Computed values

AlGaZnO₄ (Imma) by HSE06 -> unit-cell volume (28 atoms) 276.6 Å³, volume per atom 9.880 Å³
Bi₂NiSc (P4/nmm) by r2SCAN -> unit-cell volume (8 atoms) 178.6 Å³, volume per atom 22.32 Å³
W₂B₃ (Imm2) by r2SCAN -> unit-cell volume 96.90 Å³, number of formula units Z 2
Sr₈O₇ (P4/mmm) by r2SCAN+rVV10 -> unit-cell volume (Z = 1) 279.6 Å³
hafnium silicate (HfSiO₄) (F4̄3m) by RPBE -> unit-cell volume (Z = 4) 579.9 Å³
Ca3Ni4Cr(SO4)8 (P-1) by r2SCAN+U -> unit-cell volume (48 atoms) 574.1 Å³
GaNbTiC (P3̄m1) by optB88-vdW -> unit-cell volume 114.7 Å³, number of atoms in the cell 8
Al₆GaSb₇ (R3m) by r2SCAN -> unit-cell volume (hexagonal axes, Z = 3) 1234 Å³
Cu₂Lu₂O₅ (C2/m) by MACE-MPA-0 (machine-learned potential) -> unit-cell volume (Z = 2) 213.1 Å³
PdIr₃Y₄ (P4/mmm) by HISS -> unit-cell volume (8 atoms) 160.4 Å³
D022 Ga₃Nb by r2SCAN -> unit-cell volume (Z = 2) 125.4 Å³
Ca3Zn2P4 (C2/m) by HSE12s+SOC -> unit-cell volume 370.1 Å³, number of atoms in the cell 18